Calculated properties

Crystal; Symmetry; Case; measured; Method; Remark; Result
NaLi2AsO4; I-42m; -; -; r²SCAN; -; "volumetric mass density 3.30 g/cm3; E_compound − E_competing phases 5 meV per atom; energy of cohesion 4.32 eV per atom"
half-Heusler ScNiSb; F-43m; +1% equibiaxial strain in (111); -; rSCAN; doubtful: the gap is so narrow that the bands may be inverted; hole effective mass (harmonic mean over directions) 0.314 m₀
Eu(OCN)2; Fdd2; -; -; r2SCAN+rVV10; -; magnetic moment per atom 1.00 μB/atom
rock-salt BaTe; -; -2% equibiaxial strain in (001); -; WC; doubtful; average electron effective mass 0.32 m₀
K2TiO3; Cmcm; -; -; HSE06; -; "ε∞ 2.95; lowest Γ-point optical vibrational wavenumber 46 1/cm; maximum zone-center phonon frequency with LO-TO splitting 876 1/cm"
CrSeS; C2/m; -; -; r2SCAN+rVV10; -; formation enthalpy -0.79 eV per atom
Cs2TlMoF6; Fm-3m; -; -; r2SCAN+U; -; "largest local moment 1.75 μ_B; μ_0M_s 0.17 T; energy of the lowest non-ferromagnetic order relative to the ferromagnetic state 0.0 meV per magnetic atom"
face-centered cubic Hf; -; -; Hf (P63/mmc): bulk modulus 108.9 GPa (298 K); RPBE; -; bulk modulus 109 GPa
LaMg2Pd; Cmcm; -; -; PBE; -; formation enthalpy -0.54 eV per atom
LuOBr; Pmmn; -; -; r²SCAN; -; "volumetric mass density 6.41 g/cm3; E_compound − E_competing phases 31 meV per atom; energy of cohesion 5.96 eV per atom"
BiSbAs2O10; P-1; -; -; PBEsol; -; calculated ε(lowest unoccupied) − ε(highest occupied) 0.941 eV
La2Pd3Cd14; R-3m; -; -; r²SCAN; -; formation enthalpy -0.37 eV per atom